SnAg2K2S4 (Fddd, #70) by r2SCAN+rVV10 => cell volume (Z = 8) 1837 Å³
Zr5SiN8 (F-43m, #216) by PET-OMat-S (machine-learned potential) => cell volume (Z = 4) 720.6 Å³
Fe3Bi2Li5O10 (P1, #1) by r2SCAN+U => cell volume 443.6 Å³, number of formula units Z 2, volume per atom 11.09 Å³
Al6Ga2Fe (P-62m, #189) by AM05 => cell volume (Z = 1) 137.7 Å³
Th3Si2 (P4/mbm, #127) by PBE => cell volume 255.9 Å³, number of formula units Z 2, volume per atom 25.59 Å³
CaAu2Si (Cmcm) by r²SCAN => cell volume 333.6 Å³, number of atoms in the cell 16
Sn2Cd4STe5 (P3m1, #156) by PBEsol => cell volume 322.7 Å³, number of formula units Z 1
NiPt2Hf3 (P2_1/m, #11) by SevenNet-l3i5 (machine-learned potential) => cell volume (Z = 2) 216.3 Å³
AlB2P2As (I-4m2, #119) by PET-OMat-S (machine-learned potential) => cell volume 183.8 Å³, number of atoms in the cell 12
Mn2BaSb2O (P4/mmm, #123) by PBEsol => cell volume 127.4 Å³, number of atoms in the cell 6
Tl3SeCl (C2/m, #12) by rVV10 => cell volume (20 atoms) 656.7 Å³
AlInTe3 (C2/m, #12) by r2SCAN+D3(BJ) => cell volume 672.2 Å³, number of formula units Z 4, volume per atom 33.61 Å³
InNi6Zr (P4/mmm, #123) by r²SCAN => cell volume (Z = 1) 101.6 Å³
HfAg2Cs2Se4 (C222, #21) by HSE06 => cell volume 592.7 Å³, number of atoms in the cell 18, volume per atom 32.93 Å³
ilmenite-type ZnTiO3 (R-3) by PET-OMat-S (machine-learned potential) => cell volume (hexagonal axes, 30 atoms) 321.0 Å³
GaCd2LiSe3S (Cc, #9) by PBEsol => cell volume (32 atoms) 790.1 Å³
In4YN5 (I4/m, #87) by PET-OMAD-S+D3(BJ) (machine-learned potential) => cell volume 252.7 Å³, number of atoms in the cell 20
CuKS (Pnma, #62) by r2SCAN+rVV10 => cell volume (12 atoms) 343.2 Å³, volume per atom 28.60 Å³
SnIr2 (Pnma, #62) by N12 => cell volume (Z = 4) 190.7 Å³
Ir2UGe2 (I4/mmm, #139) by HSE06 (remark: not the ground state; doubtful) => cell volume 179.9 Å³, number of formula units Z 2, volume per atom 17.99 Å³
KNaMoO2F4 (P4/nmm) by r2SCAN+rVV10 => cell volume (Z = 2) 286.9 Å³, volume per atom 15.94 Å³
ZrSbAs (Pnnm, #58) by r2SCAN+rVV10 => cell volume (24 atoms) 520.8 Å³
Ga4BPAs4 (Imm2, #44) by vdW-DF3-opt2 => cell volume (20 atoms) 411.6 Å³, volume per atom 20.58 Å³
Zn2CdSeTe2 (P3m1, #156) by TM => cell volume (Z = 1) 168.0 Å³
VGaO4 (Cmcm, #63) by r²SCAN => cell volume (Z = 4) 274.8 Å³, volume per atom 11.45 Å³
Al4CuCoTi2 (R-3m, #166) by SevenNet-0 (machine-learned potential) => cell volume (hexagonal axes) 346.1 Å³, number of formula units Z 3, volume per atom 14.42 Å³
CsPSO6 (P2_1, #4) by r2SCAN+rVV10 => cell volume 288.7 Å³, number of formula units Z 2
AlZn2CuS4 (Pmn2_1, #31) by HSE06 => cell volume 309.8 Å³, number of formula units Z 2
CuRh3Na2B4 (C222, #21) by r²SCAN => cell volume (Z = 4) 549.2 Å³
CuAu-ordered Ga2PAs (P-4m2) by GFN1-xTB (tight binding) => cell volume 92.68 Å³, number of formula units Z 1
AlB2-type VB2 (P6/mmm) by rev-vdW-DF2 => cell volume (3 atoms) 23.37 Å³, volume per atom 7.790 Å³
Mo2Rb6O9 (Fm-3m, #225) by r²SCAN => cell volume (Z = 4) 1586 Å³